DFT results

Q: What does r²SCAN+rVV10 give for monolayer GaSe on TiTe2?
A: The unrelaxed work of separation is 0.270 J/m², the spacing is 3.419 Å, the work function of the contact is 5.027 eV and the change of vacuum level on adding the sheet is -0.150 eV.

Task: estimate the r²SCAN+rVV10 result for the Cu (111)/single-layer PtS₂ contact.
Answer: unrelaxed work of separation 1.305 J/m², spacing 2.133 Å, work function of the contact 4.801 eV and change of vacuum level on adding the sheet 0.346 eV

Task: estimate the r²SCAN+rVV10 result for monolayer WSi2N4 on Ta(100) (remark: the sheet didn't stay whole).
Answer: unrelaxed work of separation 1.24 J/m², spacing 2.77 Å, work function of the contact 3.92 eV and change of vacuum level on adding the sheet -0.317 eV

Task: estimate the r²SCAN+rVV10 result for monolayer SnSe on Ag(110).
Answer: unrelaxed work of separation 0.972 J/m², spacing 2.29 Å, work function of the contact 4.22 eV and change of vacuum level on adding the sheet -0.228 eV

Task: estimate the r²SCAN+rVV10 result for the HfN (100)/single-layer GaSe contact (remark: the sheet didn't stay whole).
Answer: unrelaxed work of separation 1.90 J/m², spacing 2.79 Å, work function of the contact 2.29 eV and change of vacuum level on adding the sheet 2.01 eV

Task: estimate the r²SCAN+rVV10 result for the Ti₂CCl₂/single-layer MoSSe (Se side down) contact.
Answer: unrelaxed work of separation 0.303 J/m², spacing 3.29 Å, work function of the contact 4.621 eV and change of vacuum level on adding the sheet 0.876 eV

Task: estimate the r²SCAN+rVV10 result for the Os (0001)/single-layer MoTe₂ contact.
Answer: unrelaxed work of separation 1.487 J/m², spacing 2.589 Å, work function of the contact 5.488 eV and change of vacuum level on adding the sheet -1.133 eV

Task: estimate the r²SCAN+rVV10 result for the Ti (112̄0)/single-layer GaSe contact (remark: the sheet didn't stay whole).
Answer: unrelaxed work of separation 4.784 J/m², spacing 1.741 Å, work function of the contact 3.253 eV and change of vacuum level on adding the sheet 1.769 eV

Q: What does r²SCAN+rVV10 give for the Al (110)/single-layer MoSi₂N₄ contact?
A: The unrelaxed work of separation is 0.278 J/m², the spacing is 3.464 Å, the work function of the contact is 4.044 eV and the change of vacuum level on adding the sheet is -0.316 eV.

Q: What does r²SCAN+rVV10 give for the Td-WTe₂/single-layer HfS₂ contact?
A: The unrelaxed work of separation is 0.253 J/m², the spacing is 3.337 Å, the work function of the contact is 4.658 eV and the change of vacuum level on adding the sheet is 0.480 eV.

Task: estimate the r²SCAN+rVV10 result for the NbSe₂/single-layer ZrS₂ contact.
Answer: unrelaxed work of separation 0.258 J/m², spacing 3.308 Å, work function of the contact 5.758 eV and change of vacuum level on adding the sheet -0.013 eV

Task: estimate the r²SCAN+rVV10 result for the PtTe₂/single-layer Sb₂Te₃ contact.
Answer: unrelaxed work of separation 0.281 J/m², spacing 3.411 Å, work function of the contact 4.415 eV and change of vacuum level on adding the sheet -0.045 eV

Q: What does r²SCAN+rVV10 give for the ZrN (100)/single-layer WS₂ contact?
A: The unrelaxed work of separation is 1.029 J/m², the spacing is 2.896 Å, the work function of the contact is 2.195 eV and the change of vacuum level on adding the sheet is 1.895 eV.

Task: estimate the r²SCAN+rVV10 result for the Ti (101̄0)/single-layer HfSe₂ contact (remark: the sheet didn't stay whole).
Answer: unrelaxed work of separation 2.689 J/m², spacing 1.665 Å, work function of the contact 3.947 eV and change of vacuum level on adding the sheet 0.970 eV

Task: estimate the r²SCAN+rVV10 result for monolayer Sb2Te3 on In(001).
Answer: unrelaxed work of separation 0.432 J/m², spacing 3.055 Å, work function of the contact 4.093 eV and change of vacuum level on adding the sheet 0.162 eV

Task: estimate the r²SCAN+rVV10 result for monolayer GaTe on W(110).
Answer: unrelaxed work of separation 1.31 J/m², spacing 2.58 Å, work function of the contact 4.93 eV and change of vacuum level on adding the sheet -0.688 eV